DFT results

CoS (space group P63mc)
functional: r2SCAN meta-GGA
unit cell volume (Z = 2): 71.68 Å³

Ni2La3Ca2 (space group C2/m)
functional: r2SCAN meta-GGA
unit cell volume: 418.6 Å³
number of formula units Z: 2
volume per atom: 29.90 Å³